DFT results

r2SCAN+rVV10 predicts that the anti-PbCl2-type dirubidium sulfide(011) surface has a surface ionization energy of 2.74 eV.
HSE predicts that the (010) surface of Si2NCl5 [P21/c] (ending in Cl over Cl and Cl, from the bulk band edges) has a surface ionization energy of 8.36 eV.
r²SCAN predicts that the TaSnBaTlO₆(110) surface [F4̄3m] has a surface ionization energy of 5.29 eV.
MS-PBEl gives the (010) surface of GaAlS2Se [Cm] (11.2 Å film) a surface ionization energy of 6.15 eV.
r²SCAN gives the V₄NiS₈(312̄) surface [C2/m] (top layer a half-occupied layer of S, then S and V, from the bulk band edges) a surface ionization energy of 5.55 eV.
HSE gives the (100) surface of Mg2Ni3O8 [C2/m] (ending in Mg over 4 O, from the bulk band edges) a surface ionization energy of 10.04 eV.
HSE predicts that the IrCuSiS₄(011) surface [Imma] (top layer a half-occupied layer of Ir, then Cu, from the bulk band edges) has a surface ionization energy of 5.25 eV.
r²SCAN gives the ScBiTeO₆(101̄0) surface [P3̄1c] (top layer Sc (out of ScTe), then 2 O, 2 O, Te (out of ScTe) and 2 O, from the bulk band edges) a surface ionization energy of 5.66 eV.
r²SCAN gives the BiAgF₄(100) surface [P4/mmm] (top layer a half-occupied layer of BiF₂, then AgF₂, from the bulk band edges) a surface ionization energy of 5.40 eV.
r²SCAN gives the MgBi₂O₄(001) surface [C2/m] a surface ionization energy of 5.60 eV.
MS0 predicts that the SnCdPbS₃(112̄0) surface [P3m1] (4.0 Å film) has a surface ionization energy of 5.20 eV.
HSE gives the barium hexafluoroarsenate(001) surface [P1] (top layer F, then F and F, from the bulk band edges) a surface ionization energy of 12.48 eV.